Simulation summary

With LDA, we obtain for Cd2PCl in P4mm, tetragonal a volume of the conventional unit cell (4 atoms) of 88.49 Å³.
With LAK, we obtain for InAl2P2As in P3m1, trigonal a volume of the conventional unit cell of 141.3 Å³, a number of formula units Z of 1 and a volume per atom of 23.55 Å³.
Calculations on KSn2Cl5 in I4/mcm with r2SCAN+rVV10 yield a volume of the conventional unit cell of 860.2 Å³ and a number of atoms in the cell of 32.
Calculations on Ba2SrIn2AsP3 in Cm, monoclinic with r2SCAN yield a volume of the conventional unit cell (Z = 2) of 519.7 Å³.
Calculations on Al4N2PSb in Cm with MACE-MPA-0 (machine-learned potential) (remark: doubtful: the cells may differ in a second way, such as a distortion that only some of them made, so their differences needn't come from the stated change) yield a volume of the conventional unit cell (16 atoms) of 264.3 Å³ and a volume per atom of 16.52 Å³.
Calculations on Co21Ga2B6 in Fm-3m, cubic with PBE yield a volume of the conventional unit cell (Z = 4) of 1141 Å³ and a volume per atom of 9.840 Å³.
With r2SCAN, we obtain for Ni3Ga in Pm-3m, cubic a volume of the conventional unit cell of 44.33 Å³ and a number of atoms in the cell of 4.
With r2SCAN, we obtain for YSbS3 in P2_1/m, monoclinic a volume of the conventional unit cell of 233.4 Å³, a number of formula units Z of 2 and a volume per atom of 23.34 Å³.
With r2SCAN, we obtain for PdCu5Zn6 in P-3m1, trigonal a volume of the conventional unit cell (12 atoms) of 152.9 Å³.
With r2SCAN, we obtain for delafossite CuAlO2 in R-3m a volume of the conventional unit cell (hexagonal axes, 12 atoms) of 118.8 Å³.
With HSE06, we obtain for BaAuSbTe3 in P2_1/m, monoclinic a volume of the conventional unit cell of 402.1 Å³ and a number of atoms in the cell of 12.
Calculations on Sc2RuIr in P4/mmm with r2SCAN yield a volume of the conventional unit cell of 65.83 Å³ and a number of atoms in the cell of 4.
Calculations on Ga4As2PSb in I-4 with AM05 yield a volume of the conventional unit cell of 375.3 Å³, a number of atoms in the cell of 16 and a volume per atom of 23.46 Å³.
With r2SCAN, we obtain for KSrTiRuO6 in F-43m, cubic a volume of the conventional unit cell (40 atoms) of 474.4 Å³.
With HSE06, we obtain for V6Cr2Mo3In in Immm, orthorhombic a volume of the conventional unit cell (24 atoms) of 331.6 Å³ and a volume per atom of 13.82 Å³.
Calculations on Zn3InGaO6 in R3m, rhombohedral with r2SCAN+D3(BJ) yield a volume of the conventional unit cell (hexagonal axes) of 384.2 Å³ and a number of atoms in the cell of 33.
With Stillinger-Weber (force field), we obtain for ZnHg3Te4 in P-43m, cubic a volume of the conventional unit cell of 258.5 Å³ and a number of atoms in the cell of 8.
With r2SCAN, we obtain for HfZr4N4 in I4/m, tetragonal a volume of the conventional unit cell of 240.1 Å³ and a number of formula units Z of 2.
Calculations on RbNaTe in P4/nmm, tetragonal with HSE06+D3 yield a volume of the conventional unit cell of 205.9 Å³ and a number of atoms in the cell of 6.
Calculations on Rb2CdGeS4 in I-4, tetragonal with PBEsol yield a volume of the conventional unit cell of 446.1 Å³ and a number of formula units Z of 2.
With PBEsol, we obtain for Ni6Al2BiSb in Pmm2 a volume of the conventional unit cell (Z = 1) of 145.1 Å³.
With MACE-MPA-0 (machine-learned potential), we obtain for AuGa in Pnma, orthorhombic a volume of the conventional unit cell of 149.1 Å³, a number of formula units Z of 4 and a volume per atom of 18.63 Å³.
Calculations on AgMgRhBr6 in Fdd2, orthorhombic with r2SCAN+rVV10 yield a volume of the conventional unit cell (72 atoms) of 1894 Å³.
With vdW-DF2, we obtain for Lu5In in P4/mmm, tetragonal a volume of the conventional unit cell of 174.6 Å³, a number of atoms in the cell of 6 and a volume per atom of 29.10 Å³.
Calculations on CuAg3Zn2Si2Te8 in C2, monoclinic with PBEsol yield a volume of the conventional unit cell (Z = 2) of 905.7 Å³.
Calculations on Fe9Sn in P-1, triclinic with r2SCAN yield a volume of the conventional unit cell of 1003 Å³ and a number of atoms in the cell of 80.
Calculations on In5P3Sb2 in Imm2, orthorhombic with PBEsol yield a volume of the conventional unit cell of 574.7 Å³ and a number of formula units Z of 2.
With MACE-MPA-0 (machine-learned potential), we obtain for HfPtPdCu in I-4m2, tetragonal a volume of the conventional unit cell (Z = 2) of 125.5 Å³.
With r2SCAN, we obtain for Ti2MnSi2 in Immm, orthorhombic a volume of the conventional unit cell (Z = 2) of 144.9 Å³.
With PET-OMat-S (machine-learned potential), we obtain for TiMo2CN2 in P-3m1, trigonal a volume of the conventional unit cell (6 atoms) of 59.98 Å³.
With r2SCAN, we obtain for Ni4SnP3 in Pmn21 a volume of the conventional unit cell of 214.7 Å³ and a number of atoms in the cell of 16.
Calculations on Hg2Zn4SSe5 in Cm, monoclinic with HSE06 yield a volume of the conventional unit cell (24 atoms) of 588.9 Å³.